Y₄Zn₂In₅ (P2/m) by DFT (r2SCAN) => stiffness matrix element C44 54.1 GPa, stiffness matrix element C55 28.1 GPa, stiffness matrix element C66 59.3 GPa, stiffness matrix element C15 -7.7 GPa, stiffness matrix element C25 -0.1 GPa, stiffness matrix element C35 5.3 GPa
WNbSi (Pmmn) by DFT-PBEsol => minimum optical phonon frequency ω_min at the Γ point (imaginary modes negative) 117.9 cm-1, electron-phonon coupling strength λ 0.430, electronic mean free path ℓ at room temperature 4.788 nm
Ce₄ZnSe₃ (Pm3̄m) by r2SCAN+rVV10 => formation energy -1.6 eV atom⁻¹
Zr₂V₃Si₄ (P2₁/c) by DFT (r2SCAN) => abs. cross section per particle volume (small sphere in water, 400–700 nm) 14 μm²/μm³, abs. cross section per particle volume (small sphere in water, 700–1350 nm) 5.4 μm²/μm³